* Ga2Al2PAs3 [Cm]: r²SCAN unit-cell volume (16 atoms) 355.2 Å³
* nickel trialuminide [C2/m]: MEAM (force field) (remark: doubtful: it relaxed to a cell whose proportions differ from the given one's by over 8%) cell volume V 113.0 Å³, number of formula units Z 2, volume per atom 14.13 Å³
* L12 Ni3Fe [Pm-3m]: PET-OMat-S (machine-learned potential) cell volume V (4 atoms) 44.03 Å³
* Ti3GaC [C2/m]: PET-MAD-S 1.6 (machine-learned potential) volume of the unit cell (Z = 4) 284.3 Å³, volume per atom 14.21 Å³
* YInSSe [R3m]: PBEsol volume of the unit cell (hexagonal axes, Z = 3) 313.4 Å³
* Ti4RuNiAl6 [Imm2]: HSE06 unit-cell volume 356.6 Å³, number of atoms in the cell 24
* Mo2IrCo [P3m1]: PBEsol volume of the conventional unit cell (4 atoms) 55.51 Å³, volume per atom 13.88 Å³
* potassium tribromide [Pnnm]: r²SCAN+rVV10 volume of the conventional unit cell 267.5 Å³, number of formula units Z 2